* Pt4 Sn1 Zr1 (F-43m): PBEsol (remark: without LO-TO splitting) highest zone-center phonon frequency 270 cm⁻¹
* KBr(100) grown on KO(010): r²SCAN+rVV10 work of separation 0.533 J/m², shortest distance across 2.59 Å, interface dipole 0.870 eV
* Si2.222Te0.778N4 (P1), statistically disordered mixed crystal: r²SCAN (remark: The cell didn't keep the structure that is given, since its atoms moved up to 2.0 Å from their sites and the atoms of one kind of site moved 0.86 Å together, so its values are those of a distorted form) formation energy -0.52 eV per atom
* Ca2As (I4/mmm), (103) surface: r²SCAN surface energy 0.76 J/m²
* Au1 Gd1 Pb1 Te3 (Cmcm): r²SCAN+rVV10 formation energy -0.83 eV per atom
* Cu2Al2SeTe3 (C2): PBEsol formation energy -0.36 eV per atom
* MoTe2 (P21/m), at 1 GPa: LDA density of states within about 0.4 eV of the Fermi level 0.393 states/eV per atom
* MgMnTi2O6 (R3): r²SCAN+U and HSE06 elastic constant (C15) -6.5 GPa
* La2 N1 (R-3m): r²SCAN+rVV10 (remark: metallic, and in good metals electrons carry most of the heat) bulk over shear modulus 2.86, longitudinal sound speed 3.38 km/s, transverse sound speed 1.65 km/s, mean sound speed 1.85 km/s, Debye temperature 186 K, minimum lattice thermal conductivity 0.42 W/(m K)
* Nd1 S2 Tl1 (R-3m): r²SCAN+rVV10 mean Bader basin volume (Tl) 30.4 Å³, mean Bader basin volume (Nd) 19.2 Å³, mean Bader basin volume (S) 30.5 Å³
* Bi2 O7 Se2 (P4_2/ncm): DD-RSH-CAM with spin-orbit coupling theoretical excess of the least direct gap over the band gap by DD-RSH-CAM 0.07 eV
* Co1 O2 Rb3 (Pnma): r²SCAN isochoric specific heat at 298 K 0.392 J/(g K)